Simulation summary

crystal; space group; case; functional; remark; result; experiment
CaBiCuS₃; #11; -; HSE06+SOC; -; "intrinsic S at T = 600 K (DOS scattering model) -687 μV K⁻¹; intrinsic S at T = 900 K (DOS scattering model) -383 μV K⁻¹"; -
TiP₂Se₆; #146; -; r²SCAN+rVV10 and r²SCAN; -; "largest longitudinal component of the piezoelectric stress tensor in any direction 0.08 C/m²; effective d33 along the optimum direction 2.7 pC/N; max. piezo charge constant d (shear mode) 5.5 pC/N; abs(dh) 0.5 pC/N; effective g33 along the optimum direction 22.6 mV m/N; maximum piezoelectric coupling k² for the thickness mode 0.1 %"; -
NbW₂Fe₉; #166; -; r²SCAN+SOC; -; orbital moment per Nb atom (M ∥ c) -0.026 Bohr magnetons; -
Cu₂FeSiS₄; #121; -; SevenNet-l3i5 (machine-learned potential); not the ground state; ΔEf -0.4 eV per atom; -
2H-NbSe₂; #194; -; r²SCAN+rVV10; -; "resistivity–mean free path product along the worst axis 83.1 ×10⁻¹⁶ Ω m²; spin polarisation of the current 18 %"; -
Nb₂O₅; #2; at 12 gigapascals; QSGW; -; calculated direct gap Eg,dir 4.375 eV; Nb2O5 (orthorhombic, Pbam) at ambient pressure: band gap = 3.5 eV
Sr₂IrN; #122; -; r²SCAN+rVV10; -; "absolute value of eQV_zz/h at the nitrogen nucleus 2.06 MHz; highest NQR transition frequency for N 1.54 MHz"; -
BaHI(001) [P4/nmm] covered by Ti₂AlN(0001) [P6₃/mmc]; -; -; r²SCAN+rVV10; -; "smallest cross-interface atomic separation 2.74 angstrom; interface dipole Δ 1.29 eV"; -
CsGdCdS₃; #63; -; r²SCAN+rVV10; -; "hull distance 9 meV per atom; cohesive energy 4.28 eV per atom; ρ 4.83 g/cm^3"; -
Ba₆PtS₅; #12; n-type carriers; r²SCAN+SOC; -; "thermoelectric power at 600 K and a carrier density of 1e+18 cm⁻³ -743 μV K⁻¹; thermoelectric power at 600 K and a carrier density of 1e+19 cm⁻³ -545 μV K⁻¹; thermoelectric power at 600 K and a carrier density of 1e+20 cm⁻³ -346 μV K⁻¹; thermoelectric power at 600 K and a carrier density of 1e+21 cm⁻³ -142 μV K⁻¹"; -
amorphous Si45N39C16 at 2.666 g/cm³; -; -; r²SCAN+rVV10; a learned potential made the glass; "electronic dielectric constant εel 5.19; static dielectric constant 10.6"; -
BaAuAs₂; #63; -; r²SCAN+rVV10; -; "single-crystal elastic constant C11 95.5 GPa; single-crystal elastic constant C12 49.8 GPa; single-crystal elastic constant C13 53.8 GPa; single-crystal elastic constant C22 113 GPa; single-crystal elastic constant C23 41.4 GPa; single-crystal elastic constant C33 116 GPa"; -